Calculated properties

DFT-PBEsol gives CdHg5Se2Te4 in C2 a cell volume of 778.8 Å³ and a number of atoms in the cell of 24.

r2SCAN+U+rVV10 gives Cu₅O₅N in P-1 a volume of the unit cell (Z = 2) of 250.4 Å³ and a volume per atom of 11.38 Å³.

DFT (r2SCAN) gives BePt(CN)₂ in R3m a cell volume (hexagonal axes, Z = 3) of 190.8 Å³.

DFT-PBEsol predicts that VSn in I4/mmm has a volume of the conventional unit cell (8 atoms) of 149.4 Å³.

DFT (r2SCAN) gives LaMnN₃ in C2/m a conventional cell volume of 283.6 Å³, a number of atoms in the cell of 20 and a volume per atom of 14.18 Å³.

DFT (r2SCAN) gives HfMnZn₂ in P2₁/m a unit-cell volume (Z = 12) of 751.7 Å³ and a volume per atom of 15.66 Å³.

r2SCAN+rVV10 gives TmAgTe2 in P3m1 a volume of the unit cell of 123.0 Å³, a number of atoms in the cell of 4 and a volume per atom of 30.74 Å³.

hybrid DFT (HSE06) gives SrCoO₆I in P312 a volume of the conventional unit cell of 118.1 Å³, a number of formula units Z of 1 and a volume per atom of 13.12 Å³.

DFT (r2SCAN) predicts that Ta2Ru3Cd in P4/mmm has a cell volume of 96.42 Å³ and a number of formula units Z of 1.

DFT (r2SCAN) gives CrSiP in C2/m a cell volume V (Z = 4) of 156.4 Å³.

r2SCAN+rVV10 gives CsNi₆In₄Sb₄ in P6/mmm a cell volume V (15 atoms) of 328.1 Å³.

MACE-MPA-0 (machine-learned potential) gives Co6Cu2AgAl6 in Fmmm (remark: doubtful: it relaxed to a cell whose proportions differ from the given one's by over 8%) a cell volume of 748.5 Å³, a number of atoms in the cell of 60 and a volume per atom of 12.47 Å³.

DFT (r2SCAN) predicts that CrRhPd6 in P4/mmm (remark: doubtful) has a unit-cell volume of 117.6 Å³ and a number of atoms in the cell of 8.

hybrid DFT (HSE06) gives Sr2CrRuO6 in R-3 a unit cell volume (hexagonal axes) of 350.1 Å³, a number of formula units Z of 3 and a volume per atom of 11.67 Å³.

MACE-MPA-0 (machine-learned potential) gives wurtzite CdSe in P6₃mc a unit cell volume of 121.2 Å³ and a number of atoms in the cell of 4.

DFT-PBEsol gives Mo in Im-3m a cell volume (2 atoms) of 30.71 Å³.

revTPSS predicts that NbAl₂ in Fm-3m has a unit cell volume of 237.9 Å³ and a number of formula units Z of 4.

DFT (r2SCAN) gives Co₉Se₆S₂ in Fm-3m a conventional cell volume (68 atoms) of 1064 Å³ and a volume per atom of 15.64 Å³.

r2SCAN+D4 predicts that KNaI₂Cl₄ in P-1 has a volume of the unit cell of 263.4 Å³ and a number of formula units Z of 1.

SCAN+rVV10 predicts that Hg₂Pb₂AsP₂Sb in C2 has a unit cell volume of 464.8 Å³ and a number of formula units Z of 2.

DFT (r2SCAN) gives Ni₆In₂BiSb in Pmm2 a cell volume V of 158.2 Å³ and a number of formula units Z of 1.

DFT (LDA) gives CsZnAs in P63/mmc a volume of the unit cell of 171.2 Å³ and a number of formula units Z of 2.

DFT (r2SCAN) predicts that Ca₃Zn₄Ge₄ in Immm has a unit-cell volume (Z = 2) of 428.6 Å³.

DFT (r2SCAN) gives Ti₂MoSi₂ in P4/mbm a cell volume V of 147.4 Å³ and a number of formula units Z of 2.

SevenNet-l3i5 (machine-learned potential) predicts that NaAcPb₂Se₃S in Imm2 has a cell volume V of 468.8 Å³ and a number of atoms in the cell of 16.

DFT (r2SCAN) gives FeGa₄ in Im-3m a unit cell volume of 170.3 Å³ and a number of atoms in the cell of 10.

DFT-PBEsol predicts that PtPdNi₂Si₄ in Pm has a unit cell volume of 106.5 Å³ and a number of atoms in the cell of 8.

DFT (LDA) predicts that KLi2IrH6 in P-3m1 has a volume of the unit cell (Z = 1) of 125.2 Å³.

DFT-PBEsol gives LiCd₂GaSe₃S in P1 a volume of the conventional unit cell of 396.1 Å³ and a number of formula units Z of 2.

HSE06+D3 predicts that MoN₁₆S₁₅F₄₈ in Cm has a cell volume V (Z = 2) of 2533 Å³.

DFT (r2SCAN) predicts that ScMn₄Al₈ in I4/mmm has a unit cell volume (26 atoms) of 389.5 Å³ and a volume per atom of 14.98 Å³.

DFT-PBEsol predicts that ordered ScIn₀.₅Ga₀.₅O₃ in P-3m1 has a unit cell volume of 121.8 Å³ and a number of atoms in the cell of 10.